monoclinic strontium peroxide (SrO2) (space group #15) by SevenNet-0 (machine-learned potential) -> conventional cell volume (12 atoms) 184.7 Å³, volume per atom 15.39 Å³
cubic ZrCoPtAl (space group #216) by r2SCAN -> volume of the unit cell (Z = 4) 250.3 Å³
trigonal Mg2Hg2SSe3 (space group #156) by SCAN -> unit cell volume 213.4 Å³, number of formula units Z 1
BaYAgSe3 (space group Cmcm) by HSE06 -> unit cell volume 652.3 Å³, number of formula units Z 4, volume per atom 27.18 Å³
monoclinic Co3Ge4 (space group #12) by SG4 -> cell volume 190.2 Å³, number of formula units Z 2, volume per atom 13.59 Å³
tetragonal MgCdTe2 (space group #123) by r2SCAN -> cell volume V 109.5 Å³, number of formula units Z 1
Li2CaLuF8 (space group I-4) by r2SCAN -> unit cell volume (Z = 2) 282.5 Å³, volume per atom 11.77 Å³
tetragonal Cu4Au3 (space group #139) by r2SCAN -> volume of the unit cell 197.5 Å³, number of formula units Z 2, volume per atom 14.11 Å³
tetragonal DyNi2Ge2 (space group #139) by r2SCAN -> cell volume (10 atoms) 158.3 Å³
rhombohedral ZrSeTe (space group #160) by PBE+D3(BJ) -> cell volume V (hexagonal axes, 9 atoms) 243.2 Å³
cubic MgPt3 (space group #221) by r2SCAN+SOC -> unit-cell volume (Z = 1) 60.54 Å³, volume per atom 15.13 Å³
PdC10N2H8Cl4 (space group P-1) by r2SCAN+rVV10 -> unit cell volume (25 atoms) 317.2 Å³, volume per atom 12.69 Å³
1T-rhodium ditelluride by LDA -> unit-cell volume (3 atoms) 68.80 Å³
W5Si3 (space group I4/mcm) by r2SCAN -> unit cell volume (Z = 4) 457.0 Å³
tetragonal YScCuAg (space group #99) by r2SCAN -> volume of the unit cell (4 atoms) 81.00 Å³
triclinic Ag2Hg2Sc2TeS5 (space group #1) by r2SCAN -> volume of the unit cell 313.0 Å³, number of atoms in the cell 12
orthorhombic Hf5Ga4Pb (space group #63) by r2SCAN -> cell volume V (40 atoms) 780.0 Å³
orthorhombic MgZn7SeTe7 (space group #25) by HSE06 -> unit cell volume (16 atoms) 460.0 Å³
SC16 gallium arsenide by r2SCAN+D3(BJ) -> conventional cell volume (Z = 8) 333.1 Å³, volume per atom 20.82 Å³
monoclinic CsSrMnBr5 (space group #15) by r2SCAN+U+rVV10 -> unit cell volume (Z = 4) 1246 Å³
TaSbO5 (space group Pm) by PBE -> volume of the unit cell 98.88 Å³, number of atoms in the cell 7
Ti3Si2O (space group C2/m) by HSE12s -> unit-cell volume 326.4 Å³, number of atoms in the cell 24
rutile-type zirconium dioxide by r2SCAN -> unit cell volume 77.31 Å³, number of atoms in the cell 6, volume per atom 12.89 Å³
SrIn3 (space group R-3m) by BEEF-vdW (remark: doubtful: it relaxed to a cell whose proportions differ from the given one's by over 8%) -> unit cell volume (hexagonal axes, 12 atoms) 387.9 Å³